Computed values

Compound & Symmetry & System & Functional & Highest power factor over relaxation time (300 K) [×10¹⁰ W/(m K² s)] & Highest power factor over relaxation time (600 K) [×10¹⁰ W/(m K² s)] & Highest power factor over relaxation time (900 K) [×10¹⁰ W/(m K² s)] \\
\hline
ordered Ag₂Te₀.₇₅Se₀.₂₅ & P1 & negative charge carriers (e⁻) & HSE06 + spin-orbit coupling & 2.0 & 5.1 & 8.9 \\